Within MACE-MPA-0 (machine-learned potential), tetragonal Sr$_{2}$TiTaO$_{6}$ [P4/mmm] is found to have a unit cell volume (Z = 1) of 129.4 Å³.

Within DFT (r2SCAN), monoclinic Mg$_{3}$ZnW$_{4}$N$_{8}$ [C2/m] is found to have a unit cell volume of 312.1 Å³ and a number of formula units Z of 2.

Within PET-OMAD-S (machine-learned potential), monoclinic GaAl$_{2}$As$_{3}$ [Cc] is found to have a unit cell volume (Z = 4) of 548.6 Å³.

Within DFT (r2SCAN), YHfCo10 [Pmmm] is found to have a unit cell volume (Z = 1) of 159.2 Å³.

Within DFT (PBEsol), CsAuO2 [P63/mmc] is found to have a unit cell volume (8 atoms) of 132.4 Å³ and a volume per atom of 16.55 Å³.

Within DFT (PBEsol), Nb [Fddd] is found to have a unit cell volume of 142.7 Å³ and a number of atoms in the cell of 8.

Within MACE-MPA-0 (machine-learned potential), tetragonal scandium oxysulphide (Sc$_{2}$O$_{2}$S) [I4/mmm] is found to have a unit cell volume (10 atoms) of 140.5 Å³.

orthorhombic CaLaPdAg [Amm2] was studied in MACE-MPA-0 (machine-learned potential), where its unit cell volume equals 211.3 Å³, its number of formula units Z equals 2 and its volume per atom equals 26.42 Å³.

Within DFT (r2SCAN), cubic PuNi$_{4}$Cd [F-43m] is found to have a unit cell volume of 343.0 Å³ and a number of formula units Z of 4.

Within r2SCAN+rVV10, hexagonal NaC$_{7}$Bi$_{3}$ [P6/m] is found to have a unit cell volume (Z = 2) of 377.7 Å³.

Within vdW-DF3-opt2, trigonal KLiZnTe$_{2}$ [P3m1] is found to have a unit cell volume of 143.9 Å³, a number of formula units Z of 1 and a volume per atom of 28.77 Å³.

Within DFT (r2SCAN), LuPtSi [F-43m] is found to have a unit cell volume (Z = 4) of 243.5 Å³.